Calculated properties

At the DFT (r2SCAN) level, PdNb (P4/mmm) shows a unit cell volume of 32.20 Å³ and a number of formula units Z of 1.